First-principles data

Au-Al compound AuAl (Pnma); LDA; magnetic moment per formula unit: 0.00 μB